First-principles data

- KGeO(PO4) (Pna21), K vacancy, site 4a at 0.11 0.19 0: r2SCAN with HSE06 band edges (remark: further charges may be stable) zero phonon line (electron capture at charge 0) 3.84 eV, relaxation energy (electron capture at charge 0) 1.41 eV, mean phonon energy (electron capture at charge 0) 69 meV, lower bound on the Huang Rhys factor (electron capture at charge 0) 20.5, classical barrier to nonradiative capture (electron capture at charge 0) 1.04 eV, emission peak if radiative (electron capture at charge 0) 2.43 eV
- CdGaON (Pca21), Ga vacancy: r2SCAN with HSE06 band edges zero phonon line (hole capture at charge +1) 0.94 eV, relaxation energy (hole capture at charge +1) 0.52 eV, mean phonon energy (hole capture at charge +1) 38 meV, lower bound on the Huang Rhys factor (hole capture at charge +1) 13.5, classical barrier to nonradiative capture (hole capture at charge +1) 0.08 eV, emission peak if radiative (hole capture at charge +1) 0.42 eV
- Al<sub>2</sub>TeSe<sub>2</sub> (I4<sub>1</sub>md), Al-site vacancy: r2SCAN+rVV10 with HSE06 band edges zero phonon line (electron capture at charge -2) 1.75 eV, relaxation energy (electron capture at charge -2) 1.59 eV, mean phonon energy (electron capture at charge -2) 18 meV, lower bound on the Huang Rhys factor (electron capture at charge -2) 90.4, classical barrier to nonradiative capture (electron capture at charge -2) 0.00 eV
- C (Fd-3m), interstitial Mn: r2SCAN with HSE06 band edges zero phonon line (electron capture at charge +1) 3.38 eV, relaxation energy (electron capture at charge +1) 0.40 eV, mean phonon energy (electron capture at charge +1) 52 meV, lower bound on the Huang Rhys factor (electron capture at charge +1) 7.7, classical barrier to nonradiative capture (electron capture at charge +1) 5.56 eV, emission peak if radiative (electron capture at charge +1) 2.98 eV
- Zn2SiO4 (I-42d), Li on Zn's site: r2SCAN with HSE06 band edges (remark: further charges may be stable) zero phonon line (electron capture at charge 0) 3.34 eV, relaxation energy (electron capture at charge 0) 1.20 eV, mean phonon energy (electron capture at charge 0) 72 meV, lower bound on the Huang Rhys factor (electron capture at charge 0) 16.7, classical barrier to nonradiative capture (electron capture at charge 0) 0.95 eV, emission peak if radiative (electron capture at charge 0) 2.14 eV
- Ag2VO2(AsO4) (P-1), interstitial O: r2SCAN with HSE06 band edges zero phonon line (hole capture at charge -1) 1.56 eV, relaxation energy (hole capture at charge -1) 0.91 eV, emission peak if radiative (hole capture at charge -1) 0.66 eV, emission width at 300 K (hole capture at charge -1) 0.52 eV
- Cu2GaAlSe4 (I-42m), N on Se's site: r2SCAN with HSE06 band edges (remark: further charges may be stable) zero phonon line (electron capture at charge 0) 0.98 eV, relaxation energy (electron capture at charge 0) 0.12 eV, emission peak if radiative (electron capture at charge 0) 0.86 eV, emission width at 300 K (electron capture at charge 0) 0.19 eV
- stannic iodate (P-1), F at the O position, site 2i at 0.27 0.14 0.55: r2SCAN+rVV10 with HSE06 band edges zero phonon line (hole capture at charge -1) 2.22 eV, relaxation energy (hole capture at charge -1) 0.77 eV, mean phonon energy (hole capture at charge -1) 51 meV, classical barrier to nonradiative capture (hole capture at charge -1) 0.67 eV, emission peak if radiative (hole capture at charge -1) 1.44 eV, emission width at 300 K (hole capture at charge -1) 0.54 eV